Computed values

Crystal, Symmetry, Functional, Unit-cell volume (Z = 4) [Å³]
Pt2Al, Pnma, HSE, 174.2